Calculated properties

Compound & Symmetry & Theory & Result \\
\hline
Zr3Ru5B2 & P4/mbm & r2SCAN meta-GGA & mean Bader charge on zirconium atoms 1.62 e; mean Bader charge on ruthenium atoms -0.84 e; mean Bader charge on boron atoms -0.33 e \\
CsKAu$_4$P$_2$ & I-4m2, #119 & r²SCAN+rVV10 & mean Bader charge on cesium atoms 0.81 e; mean Bader charge on potassium atoms 0.86 e; mean Bader charge on gold atoms -0.33 e; mean Bader charge on phosphorus atoms -0.17 e \\
NbVRh2 & P4/mmm & r2SCAN meta-GGA & mean Bader charge on niobium atoms 1.15 e; mean Bader charge on vanadium atoms 1.00 e; mean Bader charge on rhodium atoms -1.07 e \\
AgScP$_2$O$_7$ & P2$_1$/c, #14 & r2SCAN meta-GGA & mean Bader charge on silver atoms 0.76 e; mean Bader charge on scandium atoms 2.22 e; mean Bader charge on phosphorus atoms 3.89 e; mean Bader charge on oxygen atoms -1.54 e \\
AgAuF$_4$ & Fddd, #70 & r2SCAN meta-GGA & mean Bader charge on silver atoms 0.86 e; mean Bader charge on gold atoms 1.54 e; mean Bader charge on fluorine atoms -0.60 e \\
Tl4BiF7 & C2/m & r²SCAN+rVV10 & mean Bader charge on thallium atoms 0.84 e; mean Bader charge on bismuth atoms 2.23 e; mean Bader charge on fluorine atoms -0.80 e \\
ScAg$_2$In$_4$ & P4/mmm, #123 & r2SCAN meta-GGA & mean Bader charge on scandium atoms 1.38 e; mean Bader charge on silver atoms -0.58 e; mean Bader charge on indium atoms -0.06 e \\
InTaOBr$_2$Cl$_2$ & C2, #5 & r²SCAN+rVV10 & mean Bader charge on indium atoms 0.81 e; mean Bader charge on tantalum atoms 2.68 e; mean Bader charge on oxygen atoms -1.17 e; mean Bader charge on bromine atoms -0.55 e; mean Bader charge on chlorine atoms -0.61 e \\
Ni$_7$GaB$_2$ & I4/mmm, #139 & r2SCAN meta-GGA & mean Bader charge on nickel atoms 0.01 e; mean Bader charge on gallium atoms 0.46 e; mean Bader charge on boron atoms -0.26 e \\
MnInTaO$_6$ & P4$_2$nm, #102 & r²SCAN+U & mean Bader charge on manganese atoms 2.08 e; mean Bader charge on indium atoms 2.04 e; mean Bader charge on tantalum atoms 3.04 e; mean Bader charge on oxygen atoms -1.19 e \\
La$_3$GeSe$_2$ & Immm, #71 & r²SCAN+rVV10 & mean Bader charge on lanthanum atoms 1.58 e; mean Bader charge on germanium atoms -1.89 e; mean Bader charge on selenium atoms -1.43 e \\
Ru$_3$ZnAl$_4$ & P4/mmm, #123 & r2SCAN meta-GGA & mean Bader charge on ruthenium atoms -2.46 e; mean Bader charge on zinc atoms -0.42 e; mean Bader charge on aluminum atoms 1.95 e \\
CaYPd$_8$B$_2$ & P6/mmm, #191 & r2SCAN meta-GGA & mean Bader charge on calcium atoms 1.42 e; mean Bader charge on yttrium atoms 1.85 e; mean Bader charge on palladium atoms -0.45 e; mean Bader charge on boron atoms 0.16 e \\
Mg$_6$PdGa$_3$ & P2$_1$/m, #11 & r2SCAN meta-GGA & mean Bader charge on magnesium atoms 1.47 e; mean Bader charge on palladium atoms -2.75 e; mean Bader charge on gallium atoms -2.02 e \\
HfInBi$_2$ & R-3m, #166 & r²SCAN+rVV10 & mean Bader charge on hafnium atoms 0.89 e; mean Bader charge on indium atoms 0.11 e; mean Bader charge on bismuth atoms -0.50 e \\
CoNi$_2$AuAl$_4$ & R-3m, #166 & r2SCAN meta-GGA & mean Bader charge on cobalt atoms -2.00 e; mean Bader charge on nickel atoms -1.50 e; mean Bader charge on gold atoms -2.49 e; mean Bader charge on aluminum atoms 1.87 e \\
Y15C19 & P4/mnc & r2SCAN meta-GGA & mean Bader charge on yttrium atoms 1.81 e; mean Bader charge on carbon atoms -1.43 e \\
Sc$_2$GeSi & P2$_1$/m, #11 & r2SCAN meta-GGA & mean Bader charge on scandium atoms 1.47 e; mean Bader charge on germanium atoms -1.51 e; mean Bader charge on silicon atoms -1.43 e \\
C$_{15}$H$_{16}$BrNO$_5$ & P-1, #2 & r²SCAN+rVV10 & mean Bader charge on carbon atoms 0.20 e; mean Bader charge on hydrogen atoms 0.07 e; mean Bader charge on oxygen atoms -0.90 e; mean Bader charge on nitrogen atoms 0.42 e; mean Bader charge on bromine atoms -0.10 e \\
Nb$_6$GaGe & Pm-3, #200 & r2SCAN meta-GGA & mean Bader charge on niobium atoms 0.34 e; mean Bader charge on gallium atoms -0.88 e; mean Bader charge on germanium atoms -1.17 e \\
ScPd6Ga2 & C2/m & r2SCAN meta-GGA & mean Bader charge on scandium atoms 1.64 e; mean Bader charge on palladium atoms -0.44 e; mean Bader charge on gallium atoms 0.50 e \\
CrNiAl2 & P4/mmm & r2SCAN meta-GGA & mean Bader charge on chromium atoms -0.52 e; mean Bader charge on nickel atoms -1.74 e; mean Bader charge on aluminum atoms 1.13 e \\
BaSr2PbCl8 & Pmmm & r²SCAN+rVV10 & mean Bader charge on barium atoms 1.62 e; mean Bader charge on strontium atoms 1.66 e; mean Bader charge on lead atoms 1.39 e; mean Bader charge on chlorine atoms -0.79 e \\
VF$_4$ & P2$_1$/c, #14 & r²SCAN+U+rVV10 & mean Bader charge on vanadium atoms 2.44 e; mean Bader charge on fluorine atoms -0.61 e \\
RuPd & P4/nmm, #129 & r2SCAN meta-GGA & mean Bader charge on ruthenium atoms 0.14 e; mean Bader charge on palladium atoms -0.14 e \\
FrKSe$_5$ & Cm, #8 & r²SCAN+rVV10 & mean Bader charge on francium atoms 0.80 e; mean Bader charge on potassium atoms 0.82 e; mean Bader charge on selenium atoms -0.32 e \\
RbLiBa$_2$I$_6$ & R3, #146 & r²SCAN+rVV10 & mean Bader charge on rubidium atoms 0.81 e; mean Bader charge on lithium atoms 0.92 e; mean Bader charge on barium atoms 1.52 e; mean Bader charge on iodine atoms -0.80 e \\
Ti$_2$Ta$_2$In & I4/mmm, #139 & r2SCAN meta-GGA & mean Bader charge on titanium atoms 0.95 e; mean Bader charge on tantalum atoms -0.46 e; mean Bader charge on indium atoms -0.97 e \\
Zr2CO & C2/c & r2SCAN meta-GGA & mean Bader charge on zirconium atoms 1.88 e; mean Bader charge on carbon atoms -2.24 e; mean Bader charge on oxygen atoms -1.51 e \\
Ba$_2$ScRhO$_6$ & Fm-3m, #225 & r2SCAN meta-GGA & mean Bader charge on barium atoms 1.58 e; mean Bader charge on scandium atoms 2.07 e; mean Bader charge on rhodium atoms 1.81 e; mean Bader charge on oxygen atoms -1.17 e \\
ScCr2Al4 & I4/mmm & r2SCAN meta-GGA & mean Bader charge on scandium atoms 1.40 e; mean Bader charge on chromium atoms -0.13 e; mean Bader charge on aluminum atoms -0.29 e \\
CaSn$_2$F$_6$ & P-1, #2 & r²SCAN+rVV10 & mean Bader charge on calcium atoms 1.71 e; mean Bader charge on tin atoms 1.56 e; mean Bader charge on fluorine atoms -0.80 e \\